First-principles data

KAg$_2$SbS$_3$ [No. 2] was studied in r2SCAN meta-GGA, where its formation energy equals -0.55 eV/atom.